DFT results

At the r2SCAN+D4 level, the (110) triclinic SiB2C4SOClF27 surface (space group P1) shows a specific surface energy of 0.1 J m⁻². According to r²SCAN, SrGa2Sn2 (space group I4/mmm) has a N(EF) including spin-orbit coupling of 0.35 per eV per atom. At the r²SCAN level, orthorhombic Ca2Ir2Cu (space group Immm) shows a CIELAB lightness L* of 72, a CIELAB a* of 1, a CIE 1976 b* coordinate of -2 and a chroma C* of 2. At the r2SCAN+U level, monoclinic YbMnSi2O7 (space group C2) shows an abs(m_spin) on Yb (SOC) of 0.87 Bohr magnetons, an abs(m_spin) on Mn (SOC) of 3.36 Bohr magnetons and a total spin moment M_spin with spin–orbit coupling (SOC) of 4.91 μB per formula unit. According to r²SCAN, orthorhombic GaTa2F11 (space group Ibam) has a gallium electric field gradient (Vzz) of 0.86 ×10²¹ V/m², a (Vxx − Vyy)/Vzz at the Ga site of 0.10, a magnitude of e²qQ/h at the Ga site of 3.55 MHz, a highest-frequency Ga NQR line of 1.78 MHz, a tantalum electric field gradient (Vzz) of 46.9 ×10²¹ V/m² and a (Vxx − Vyy)/Vzz at the Ta site of 0.56. According to r2SCAN+rVV10, Y8GaP3Te4 (space group R-3m) has a real permittivity ε′ at 633 nm of 4.8 and an imaginary part of the relative permittivity at 633 nm of 5.2. According to r2SCAN+rVV10, monoclinic Cs3PuSb2Te6 (space group C2/m) has an energy above the convex hull of 19 meV/atom, a cohesive energy per atom of 3.12 eV/atom, a theoretical density of 5.76 g/cm³ and a ΔHf (incl. SOC) of -0.883 eV/atom. At the r²SCAN level, ScFe6Sn6 (space group P6/mmm) shows an average imaginary part of the interband relative permittivity (800–2500 nm) of 38. At the r²SCAN level, orthorhombic Pt3CuAl (space group Cmcm) shows a real permittivity ε′ at 633 nm of -8.2 and an imaginary part of the relative permittivity at 633 nm of 17. According to HSE06 + SOC, electrons in β-As2Te3 has a maximum power factor per unit relaxation time (PF/τ) for Seebeck magnitudes ≥ 100 μV/K at 300 K of 13 ×10¹⁰ W/(m K² s) and a maximum power factor per unit relaxation time (PF/τ) for Seebeck magnitudes ≥ 100 μV/K at 600 K of 50 ×10¹⁰ W/(m K² s). According to HSE, orthorhombic SrEuMg2Bi4 (space group Cmcm) has a heat of formation of -0.7 eV/atom. According to r²SCAN, tetragonal NiRhZnGe (space group I-4m2) has a magnitude of e²qQ/h at the Ge site of 19.0 MHz and a highest-frequency Ge NQR line of 3.17 MHz. At the HSE level, tetragonal Y3LiAl2 (space group P4/mmm) (lattice parameters set to Sc3LiAl2 values) shows an electronic density of states near the Fermi level (within about 0.2 eV) of 0.351 states/eV per atom. According to r2SCAN+D3(BJ), trigonal V2S3Se (space group P3m1) (lattice parameters set to Cr2S3Se values) has an average distance from each atom to its closest neighbor of 2.335 Å and an average distance from the V site to its 6 nearest neighbors of 2.348 Å. According to r2SCAN+U, cubic BaSrMnWO6 (space group F-43m) has a CBM effective mass of 1.80 m_e. According to r²SCAN, orthorhombic AgTa3O8 (space group Ibam) (temperature: 600 K) has an a-axis lattice thermal conductivity of 2.4 W/(m K), a κL,b of 2.0 W/(m K) and a lattice thermal conductivity along the c axis of 2.1 W/(m K).